Calculated properties

## MgP2O6 [C2/m]
hybrid DFT (HSE06) results
cell volume: 205.5 Å³
number of formula units Z: 2

## Pb2ZnI6 [Pm]
r2SCAN+rVV10 results
conventional cell volume (Z = 1): 369.5 Å³